At the r2SCAN + spin-orbit coupling level, holes in MgAs4 (space group P41212) (remark: The undoped crystal's own electrons and holes change the coefficient by 10 μV/K or more up to 10¹⁸ per cm³ at 900 K, and the second set's often at heavier doping and lower temperature too. Those values hang on the gap, and on giving electrons and holes the same relaxation time. r2SCAN usually makes a gap too narrow. HSE06 gives these bands a gap of 1.45 eV) shows a max. power factor/τ (T = 300 K) of 16 ×10¹⁰ W/(m K² s), a max. power factor/τ (T = 600 K) of 31 ×10¹⁰ W/(m K² s) and a max. power factor/τ (T = 900 K) of 39 ×10¹⁰ W/(m K² s).